When monoclinic Zr<sub>3</sub>TiSn (space group P2<sub>1</sub>/c, #14) is calculated with r2SCAN, the energy above hull (E<sub>hull</sub>) is 73 meV/atom, the atomization energy per atom is 5.27 eV/atom, the density of states at the Fermi level is 0.83 per eV per atom, the γ<sub>bare</sub> is 9.75 mJ/(mol K²), the mass density is 6.75 g cm⁻³ and the formation enthalpy with spin-orbit coupling is -0.266 eV/atom. We ran r2SCAN on Ba3Bi(BO3)3 (space group R-3) and found that its vibrational entropy at 50 K is 45 J/(mol K), its vibrational entropy at 100 K is 131 J/(mol K), its vibrational entropy at 200 K is 272 J/(mol K), its vibrational entropy at 298 K is 376 J/(mol K), its vibrational entropy at 600 K is 598 J/(mol K) and its vibrational entropy at 1000 K is 786 J/(mol K).